DFT results

1. trigonal Ba1 Cl6 Cs1 Tm1 in P-31c, trigonal: r2SCAN+rVV10 shifted to the HSE06 gap (remark: 4f levels left out) photon energy at which the direct absorption coefficient reaches 1 μm⁻¹ 6.99 eV, calculated excess of the optical onset over the energy gap 0.17 eV, photon energy at which the direct absorption coefficient reaches 10 μm⁻¹ 7.15 eV, direct absorption coefficient at 589 nm 0.00 per μm, theoretical maximum power conversion efficiency of a 0.5 μm thick solar cell from direct absorption 0.0 %
2. triclinic F7 O5 V4 in P1, triclinic: r2SCAN+U shifted to the HSE06 gap photon energy at which the direct absorption coefficient reaches 1 μm⁻¹ 2.81 eV, calculated excess of the optical onset over the energy gap 0.04 eV, photon energy at which the direct absorption coefficient reaches 10 μm⁻¹ 3.14 eV, direct absorption coefficient at 589 nm 0.00 per μm, theoretical maximum power conversion efficiency of a 0.5 μm thick solar cell from direct absorption 6.7 %
3. trigonal Ba2 F11 V2 Y1 in P3_2, trigonal: r2SCAN+U shifted to the HSE06 gap photon energy at which the direct absorption coefficient reaches 1 μm⁻¹ 4.58 eV, calculated excess of the optical onset over the energy gap 0.90 eV, photon energy at which the direct absorption coefficient reaches 10 μm⁻¹ 9.18 eV, direct absorption coefficient at 589 nm 0.00 per μm, theoretical maximum power conversion efficiency of a 0.5 μm thick solar cell from direct absorption 0.0 %
4. tetragonal Ag1 Cs1 H2 in I-42d, tetragonal: r2SCAN shifted to the HSE06 gap photon energy at which the direct absorption coefficient reaches 1 μm⁻¹ 3.57 eV, calculated excess of the optical onset over the energy gap 0.03 eV, photon energy at which the direct absorption coefficient reaches 10 μm⁻¹ 4.07 eV, direct absorption coefficient at 589 nm 0.00 per μm, theoretical maximum power conversion efficiency of a 0.5 μm thick solar cell from direct absorption 1.0 %